Calculations on YAlCO (R-3m) with r²SCAN yield a calculated smallest direct gap of 1.42 eV.
Calculations on Sc$_4$Pd$_7$Ge$_6$ (Im$\bar{3}$m, No. 229) with r²SCAN yield a partial DOS of Sc 3d states at E$_F$ per eV and Sc atom of 0.86, a partial DOS of Pd 4d states at E$_F$ per eV and Pd atom of 0.37, a partial DOS of Ge 4s states at E$_F$ per eV and Ge atom of 0.056 and a partial DOS of Ge 4p states at E$_F$ per eV and Ge atom of 0.42.
Calculations on Ba2Pr2Co4O11 (P2/m) with r²SCAN+U yield an average Bader charge of Ba of 1.58 e, an average Bader charge of Pr of 2.24 e, an average Bader charge of Co of 1.55 e and an average Bader charge of O of -1.26 e.
Experiment gives Mn2SiO4 (tephroite, Pnma) an ordered moment of 4.33 μB (single crystal, for Mn, 20 K, M2 site, antiferromagnetic component, in applied magnetic field, polarized neutron diffraction). Calculations on Mn2SiO4 (R-3) with r²SCAN yield a maximum atomic magnetic moment μ$_{max}$ of 3.96 μB, a magnetisation μ$_{0M}$ of 0.00 T and a ferromagnetic stabilization energy relative to the lowest competing magnetic order of -114 meV per magnetic atom.
Calculations on Sr6Bi2P (P21/c) with r²SCAN+rVV10 yield an opposite-spin valence band edge below the VBM of 0.28 eV and an opposite-spin conduction band edge above the CBM of 0.07 eV.
Calculations on a F–Ga defect pair ($\mathrm{F_{i}}$–$\mathrm{Ga_{Zr}}$) in monoclinic ZrO$_2$ (P2$_1$/c, No. 14) with HSE06 (remark: Ga_Zr–F_i(+1) can rearrange into a lower defect; a lower state of Ga_Zr–F_i(+1) may be missing) yield a magnetic moment (q = +1) of 1 μB.
With HISS, we obtain for CaAu$_2$Si$_2$ (I4/mmm, No. 139) a minimum optical phonon frequency ω$_{min}$ at the Γ point (imaginary modes negative) of 47.35 cm⁻¹.
Calculations on Ba2Li2HfS5 (C2/m) with HSE06 yield a volume of 23.3 A^3/atom.
With LDA, we obtain for 2H-SnS2 (P-3m1) a volume of 21.7 A^3/atom.
Calculations on Al-site Ti in AlN (P4$_2$/mnm, No. 136) (growth conditions giving the lowest defect formation energy) with r²SCAN with HSE06 band edges yield a ΔE$_f$(q = +1) with the Fermi energy at the VBM of -1.57 eV, a ΔE$_f$(q = 0) with the Fermi energy at the VBM of 2.11 eV, a ΔE$_f$(q = -1) with the Fermi energy at the VBM of 7.20 eV and a ΔE$_f$(q = -2) with the Fermi energy at the VBM of 13.14 eV.
Calculations on MgIn$_2$Bi$_2$ (Cm, No. 8) with r²SCAN+rVV10 yield a volume-normalized absorption cross section of a small nanosphere in water (400–700 nm) of 9.9 μm²/μm³ and a volume-normalized absorption cross section of a small nanosphere in water (700–1350 nm) of 3.1 μm²/μm³.
With r²SCAN, we obtain for CaP$_3$ (P$\bar{1}$, No. 2) a vibrational contribution to the free energy at 50 K of 47 meV/atom, a vibrational contribution to the free energy at 100 K of 45 meV/atom, a vibrational contribution to the free energy at 200 K of 32 meV/atom, a vibrational contribution to the free energy at 298 K of 11 meV/atom, a vibrational contribution to the free energy at 600 K of -96 meV/atom and a vibrational contribution to the free energy at 1000 K of -295 meV/atom.
Calculations on the (11$\bar{2}$) facet of BaTi(PO$_4$)$_2$ (C2/m, No. 12) with r²SCAN yield a γ$_{surf}$ of 0.63 J/m2.
Calculations on Mg$_2$LaZn$_2$ (I4/mmm, No. 139) with TM yield a N(E) within ~0.2 eV of E$_F$ of 0.827 states/eV per atom.
With r²SCAN, we obtain for In$_3$VO$_6$ (R$\bar{3}$, No. 148) a magnetisation μ$_{0M}$ of 0.19 T.
Calculations on O-site C in CuNbO$_3$ (P2$_1$/c, No. 14) (Wyckoff position 4e at (0.05, 0.06, 0.81)) with HSE06 (remark: further charges may be stable) yield a transition level ε(2+/0) measured from the VBM of 0.52 eV, a transition level ε(2+/0) measured down from the CBM of 1.30 eV, a transition level ε(0/−) measured from the VBM of 0.81 eV, a transition level ε(0/−) measured down from the CBM of 1.00 eV, a transition level ε(−/2−) measured from the VBM of 1.17 eV and a transition level ε(−/2−) measured down from the CBM of 0.64 eV.
Calculations on Sr2FeVO6 (P4/mmm) with r²SCAN+U (remark: metallic, and in good metals electrons carry most of the heat) yield a B/G ratio of 1.63, a v$_l$ of 7.49 km s⁻¹, a transverse elastic wave velocity v$_t$ of 4.35 km s⁻¹, an average sound velocity of 4.83 km s⁻¹, a Debye temperature (Θ$_D$) of 634 K and a minimum phonon thermal conductivity of 1.8 W/m-K.
With r²SCAN shifted to the HSE06 gap, we obtain for MgCd2(PO4)2 (P-1) a long-wavelength refractive index of 1.68, a high-frequency dielectric constant of 2.83, an optical constant n at 589 nm of 1.70, a long-wavelength birefringence of 0.024, an optical anisotropy Δn (589 nm) of 0.024 and an Abbe number V$_d$ of 60.
Calculations on P-4m2 AlInAs2(100) [zincblende (110)] on R-3c PrAlO3(11-20) with r²SCAN+rVV10 with HSE06 band edges (remark: 4f levels left out) yield a valence band step from PrAlO$_3$ to AlInAs$_2$ of 3.54 eV and a conduction band step from PrAlO$_3$ to AlInAs$_2$ of -0.51 eV.
With r²SCAN+U+rVV10, we obtain for ScCrO$_2$Br$_2$ (Pmm2, No. 25) a calculated energy band gap of 1.78 eV.
Calculations on Sc$_8$RuAg$_2$ (C2/m, No. 12) with r²SCAN yield a volume of 21.5 A^3/atom.
Calculations on BaLa$_5$Cr$_5$TiO$_{18}$ (P3, No. 143) with r²SCAN+U yield a shortest Ti–O bond length of 1.92 angstrom, a shortest Cr–O bond length of 1.97 angstrom, a shortest La–O bond length of 2.43 angstrom and a shortest Ba–O bond length of 2.65 angstrom.
With r²SCAN, we obtain for Nb$_6$GaGe (Pm$\bar{3}$, No. 200) a partial DOS of Nb 4d states at E$_F$ per eV and Nb atom of 1.63, a partial DOS of Ga 4s states at E$_F$ per eV and Ga atom of 0.041, a partial DOS of Ga 4p states at E$_F$ per eV and Ga atom of 0.53, a partial DOS of Ge 4s states at E$_F$ per eV and Ge atom of 0.051 and a partial DOS of Ge 4p states at E$_F$ per eV and Ge atom of 0.37.
With r²SCAN+rVV10, we obtain for a film of TiO$_2$(110) (P4$_2$/mnm) on SiC(110) (F$\bar{4}$3m) a work of separation (WoS) of 1.84 J/m2, a shortest interfacial contact distance of 1.45 angstrom and a dipole-induced potential shift at the interface of -0.0747 eV.